First-principles data

Q: What does r²SCAN give for Na2Se2O7 [P-1, triclinic]?
A: The vibrational entropy (50 K) is 28 J/(mol K), the vibrational entropy (100 K) is 81 J/(mol K), the vibrational entropy (200 K) is 179 J/(mol K), the vibrational entropy (298 K) is 255 J/(mol K), the vibrational entropy (600 K) is 416 J/(mol K) and the vibrational entropy (1000 K) is 548 J/(mol K).

Task: estimate the r²SCAN result for SrAu2Ga2 [P4/nmm].
Answer: vibrational entropy (50 K) 44.5 J/(mol K), vibrational entropy (100 K) 103.0 J/(mol K), vibrational entropy (200 K) 179.5 J/(mol K), vibrational entropy (298 K) 227.5 J/(mol K), vibrational entropy (600 K) 313.5 J/(mol K) and vibrational entropy (1000 K) 377.0 J/(mol K)

Task: estimate the r2SCAN+U result for Ag3CrF6 [R-3c].
Answer: vibrational entropy (50 K) 58 J/(mol K), vibrational entropy (100 K) 134 J/(mol K), vibrational entropy (200 K) 252 J/(mol K), vibrational entropy (298 K) 336 J/(mol K), vibrational entropy (600 K) 499 J/(mol K) and vibrational entropy (1000 K) 623 J/(mol K)

Q: What does r²SCAN give for Ag2Mg3F8 [C2/m, monoclinic]?
A: The vibrational entropy (50 K) is 35 J/(mol K), the vibrational entropy (100 K) is 99 J/(mol K), the vibrational entropy (200 K) is 225 J/(mol K), the vibrational entropy (298 K) is 328 J/(mol K), the vibrational entropy (600 K) is 534 J/(mol K) and the vibrational entropy (1000 K) is 696 J/(mol K).